Calculated properties

compound & space group & functional & remark & result \\
\hline
MnCoPd3Ni3 & P-4m2 & MACE-MPA-0 (machine-learned potential) & not the ground state & unit cell volume 105.1 Å³; number of atoms in the cell 8 \\
Lu2FeAl3 & R-3m & r2SCAN+rVV10 & - & unit cell volume (hexagonal axes, 18 atoms) 327.1 Å³ \\
Ag2Al3 & P-3m1 & PBE+D3(BJ) & - & unit cell volume (Z = 1) 87.81 Å³ \\
CeTiGe & P4/nmm & PBE & - & unit cell volume (Z = 2) 131.8 Å³; volume per atom 21.96 Å³ \\
TaNi2Cu & Pmmn & r²SCAN & - & unit cell volume 98.81 Å³; number of atoms in the cell 8; volume per atom 12.35 Å³ \\
PtMn & Pm-3m & HSE12 & not the ground state & unit cell volume 30.68 Å³; number of formula units Z 1; volume per atom 15.34 Å³ \\
SrAl2SnO6 & R32 & SevenNet-l3i5+D3(BJ) (machine-learned potential) & - & unit cell volume (hexagonal axes) 314.9 Å³; number of atoms in the cell 30; volume per atom 10.50 Å³ \\
Au3POSe3 & Cm & PBEsol & - & unit cell volume (Z = 2) 388.4 Å³ \\
Sc3As2Te & I4/mmm & r²SCAN & - & unit cell volume (12 atoms) 265.7 Å³ \\
germanium disulfide & P-3m1 & PBE & - & unit cell volume 71.73 Å³; number of formula units Z 1 \\
Cd3Zn2SeTe4 & R3m & r²SCAN & - & unit cell volume (hexagonal axes) 936.9 Å³; number of formula units Z 3 \\
InGa3As4 & R3m & HSE06 & - & unit cell volume (hexagonal axes, 24 atoms) 583.3 Å³ \\
palladium monotelluride & Fm-3m & PBEsol & - & unit cell volume (8 atoms) 166.9 Å³ \\
In4GaP2Sb3 & Cm & PET-MAD-S 1.6 (machine-learned potential) & - & unit cell volume 594.2 Å³; number of formula units Z 2 \\
TiIr2Au & P4/mmm & WC & - & unit cell volume (4 atoms) 59.54 Å³ \\
Cs2PtBr3F3 & Fmm2 & PET-MAD-S 1.6 (machine-learned potential) & - & unit cell volume (Z = 4) 1038 Å³ \\
wurtzite copper(I) chloride & P6_3mc & LDA & - & unit cell volume 71.80 Å³; number of atoms in the cell 4 \\
MnCuP & Pnma & r²SCAN & - & unit cell volume (12 atoms) 161.4 Å³; volume per atom 13.45 Å³ \\
YAu2Al & P63/mmc & r²SCAN & - & unit cell volume 160.5 Å³; number of formula units Z 2 \\
ZnScInTe3 & Pnma & r2SCAN+rVV10 & - & unit cell volume 690.0 Å³; number of atoms in the cell 24 \\
antiperovskite Mg3AsN & Pm-3m & r²SCAN & - & unit cell volume 74.30 Å³; number of atoms in the cell 5 \\
Na3MnSe4 & I-43m & r²SCAN & - & unit cell volume 388.0 Å³; number of formula units Z 2 \\
Mn3Si2O(PO4)6 & R-3c & r2SCAN+U & - & unit cell volume (hexagonal axes) 2726 Å³; number of formula units Z 6 \\
ZrNbFe2 & Fm-3m & r²SCAN & - & unit cell volume (Z = 4) 245.3 Å³; volume per atom 15.33 Å³ \\
TiCuAl4 & P3m1 & PET-OMAD-S (machine-learned potential) & - & unit cell volume 91.54 Å³; number of formula units Z 1 \\
Fr2BaCl4 & I4/mmm & HSE06 & - & unit cell volume (14 atoms) 640.8 Å³; volume per atom 45.77 Å³ \\
CdBe4S5 & R3m & PET-OMAD-S (machine-learned potential) & - & unit cell volume (hexagonal axes, 30 atoms) 479.9 Å³; volume per atom 16.00 Å³ \\
diyttrium carbide & R-3m & r²SCAN & - & unit cell volume (hexagonal axes) 208.4 Å³; number of formula units Z 3; volume per atom 23.16 Å³ \\
Co2FeMg & Fm-3m & PBE & - & unit cell volume (Z = 4) 196.2 Å³ \\
TmBi2S4Br & P4/mmm & PBEsol & - & unit cell volume (Z = 1) 201.7 Å³; volume per atom 25.21 Å³ \\
stishovite (silica) & P4_2/mnm & AM05 & - & unit cell volume (6 atoms) 47.19 Å³ \\
GeSiO4 & Cmmm & SevenNet-l3i5 (machine-learned potential) & - & unit cell volume (12 atoms) 105.4 Å³ \\